Within r²SCAN, YSc3Ir4 intermetallic (P4/mmm, No. 123) is found to have a volume of the conventional unit cell (8 atoms) of 139.4 Å³.
Pb3Ge2O7 (R-3c, No. 167) was studied in SevenNet-0 (machine-learned potential), where its volume of the conventional unit cell (hexagonal axes) equals 3995 Å³ and its number of formula units Z equals 18.
Within GGA-PBEsol, Ba2LaRuO6 (barium lanthanum ruthenium oxide) (P-1, No. 2) (remark: not the ground state) is found to have a volume of the conventional unit cell (Z = 1) of 153.2 Å³.
Zr2Nb3C2N3 (I4mm, No. 107) was studied in PET-MAD-S 1.6 (machine-learned potential), where its volume of the conventional unit cell (20 atoms) equals 232.8 Å³.
MgCu2-type SrAl2 (Fd-3m) was studied in GGA-PBE, where its volume of the conventional unit cell (24 atoms) equals 568.8 Å³.
Within GGA-PBEsol, HfWO5 (hafnium tungsten oxide) (Pm, No. 6) is found to have a volume of the conventional unit cell (7 atoms) of 95.06 Å³.
Within r²SCAN, neodymium scandate (Pnma, No. 62) is found to have a volume of the conventional unit cell of 259.6 Å³ and a number of formula units Z of 4.
pyrite-type magnesium peroxide was studied in r²SCAN, where its volume of the conventional unit cell (12 atoms) equals 112.9 Å³.
Within r²SCAN, Li (Im-3m) is found to have a volume of the conventional unit cell (2 atoms) of 42.04 Å³ and a volume per atom of 21.02 Å³.
Co3Pt3Ni (R3m) was studied in EAM (force field), where its volume of the conventional unit cell (hexagonal axes) equals 268.7 Å³ and its number of formula units Z equals 3.
Ru2Ir9Co intermetallic (P4/mmm, No. 123) was studied in PET-OMat-S (machine-learned potential), where its volume of the conventional unit cell (Z = 1) equals 169.2 Å³.
Within SevenNet-l3i5 (machine-learned potential), Sr2HfTiO6 (strontium hafnium titanium oxide) (I4/m, No. 87) is found to have a volume of the conventional unit cell of 261.6 Å³ and a number of formula units Z of 2.
CdHg4S2Se3 (Imm2) was studied in Stillinger-Weber (force field), where its volume of the conventional unit cell (20 atoms) equals 535.9 Å³.
TiRhIrAl (F-43m) was studied in r²SCAN, where its volume of the conventional unit cell equals 226.9 Å³, its number of formula units Z equals 4 and its volume per atom equals 14.18 Å³.
Within r²SCAN+rVV10, Hg(NO3)2 (P2_1/c, No. 14) is found to have a volume of the conventional unit cell of 219.6 Å³ and a number of formula units Z of 2.
zinc-blende indium antimonide (F-43m, No. 216) was studied in SevenNet-l3i5 (machine-learned potential), where its volume of the conventional unit cell (8 atoms) equals 293.4 Å³.